Computed values

Q: What does DFT-LDA give for AlZnRhIr (space group F-43m) ((110) in-plane biaxial strain of -2.4%)?
A: The lowest zone-centre optic mode frequency (negative when imaginary) is 180.5 1/cm.

Q: What does GGA-PBEsol give for In3AsS3 (space group Cm) (+4.5% [001] uniaxial strain, lateral dimensions fixed)?
A: The lowest zone-centre optic mode frequency (negative when imaginary) is 31.63 1/cm.